First-principles data

| crystal | functional | result |
|---|---|---|
| fcc Au(111) on top of monoclinic ZnWO₄(010) | r2SCAN+rVV10 | shortest distance across 2.76 Å; interface dipole 0.0801 eV |
| fcc Cu(100) on top of tetragonal BiOF(001) | r2SCAN+rVV10 | shortest distance across 2.23 Å; interface dipole 0.750 eV |
| hexagonal Ta₅N₆(0001) on top of tetragonal GeO₂(101) | r2SCAN+rVV10 | shortest distance across 1.90 Å |
| P41212 SiO2(100) on Ia-3 Sc2O3(110) | r2SCAN+rVV10 | shortest distance across 1.63 Å |
| cubic ZrN(100) on top of tetragonal SnO(001) | r2SCAN+rVV10 | shortest distance across 3.29 Å; interface dipole -1.53 eV |
| Cmcm BaCu4S3(010) on Fd-3m Si(111) | r2SCAN+rVV10 | shortest distance across 3.29 Å |
| orthorhombic PtSi(100) on top of orthorhombic MoO₃(100) | r2SCAN+rVV10 | shortest distance across 1.60 Å; interface dipole -1.47 eV |
| cubic HfW₂(100) on top of monoclinic AlGa₃N₄(010) [wurtzite (11-20)] | r2SCAN+rVV10 | shortest distance across 2.03 Å; interface dipole -0.362 eV |
| rock-salt InTe(111) on top of orthorhombic MoO₃(100) | r2SCAN+rVV10 | shortest distance across 2.45 Å; interface dipole -2.50 eV |
| cubic TmAu(110) on top of hexagonal CdS(11-20) | r2SCAN+rVV10 | shortest distance across 2.69 Å; interface dipole -0.715 eV |
| hexagonal Tb(10-11) on top of orthorhombic Ca₃SiO(001) | r2SCAN+rVV10 | shortest distance across 2.32 Å; interface dipole 1.28 eV |
| cubic Co₂MnSi(111) on top of trigonal Er₂O₂Se(0001) | r2SCAN+rVV10 | shortest distance across 1.91 Å; interface dipole 1.10 eV |
| P63/mmc Ti2AlC(0001) on Cmcm BaZnOS(010) | r2SCAN+rVV10 | shortest distance across 2.42 Å; interface dipole 1.39 eV |
| trirutile Bi₂MgO₆(100) on top of ferroelectric orthorhombic ZrO₂(100) | r2SCAN+rVV10 | shortest distance across 2.12 Å; interface dipole -0.105 eV |
| Fm-3m Au(111) on R-3m B6As(0001) | r2SCAN+rVV10 | shortest distance across 2.11 Å; interface dipole -0.0398 eV |
| R-3m PtCoO2(11-20) on P42/mnm CoF2(100) | r2SCAN+rVV10 | shortest distance across 1.87 Å; interface dipole -1.41 eV |
| cubic RuAl(110) on top of monoclinic SrAl₄O₇(001) | r2SCAN+rVV10 | shortest distance across 1.83 Å; interface dipole 0.485 eV |
| AlB2-type YSi₂(11-20) on top of orthorhombic GeSe(100) | r2SCAN+rVV10 | shortest distance across 2.74 Å; interface dipole -0.37 eV |
| α-Ti₃SiC₂(0001) on top of hexagonal Ru(0001) | r2SCAN+rVV10 | shortest distance across 2.51 Å |
| P63/mmc AlTi4N3(0001) on R-3 CaSnF6(01-12) | r2SCAN+rVV10 | shortest distance across 2.11 Å; interface dipole 0.930 eV |
| Pn-3m Cu2O(110) on R3m GeTe(11-20) | r2SCAN+rVV10 | shortest distance across 2.37 Å |
| fcc Pt(110) on top of orthorhombic Sb₂S₃(100) | r2SCAN+rVV10 | shortest distance across 2.25 Å; interface dipole 0.382 eV |
| tetragonal NbAs(001) on top of orthorhombic Fe₃Al₂Si₄(010) | r2SCAN+rVV10 | shortest distance across 2.52 Å |
| Pbcn Mo2C(010) on F-43m GaN(110) | r2SCAN+rVV10 | shortest distance across 2.06 Å; interface dipole -0.20 eV |
| tetragonal NbAs(001) on top of orthorhombic CaMnO₃(010) | r2SCAN+rVV10 | shortest distance across 2.05 Å; interface dipole -1.67 eV |
| tetragonal NbP(001) on top of thortveitite-type In₂Si₂O₇(010), lattice match 3 | r2SCAN+rVV10 | shortest distance across 1.94 Å |
| fcc Pd(110) on top of α-NdB₃O₆(10-1) | r2SCAN+rVV10 | shortest distance across 2.21 Å; interface dipole 0.71 eV |
| hexagonal Hf(0001) on top of cubic BaS(100), lattice match 2 | r2SCAN+rVV10 | shortest distance across 2.63 Å; interface dipole 2.79 eV |
| cubic LaCd(110) on top of cubic Sc₂O₃(110) | r2SCAN+rVV10 | shortest distance across 2.32 Å; interface dipole 1.10 eV |
| fcc Cu(100) on top of cubic FeS₂(100) | r2SCAN+rVV10 | shortest distance across 2.17 Å; interface dipole -0.07 eV |
| tetragonal Sr₂Nb₅O₉(001) on top of tetragonal Hg₂GeSe₄(001) | r2SCAN+rVV10 | shortest distance across 3.03 Å; interface dipole -2.47 eV |
| monoclinic CoGe(110) on top of monoclinic ZrS₃(001) | r2SCAN+rVV10 | shortest distance across 2.10 Å; interface dipole 0.00699 eV |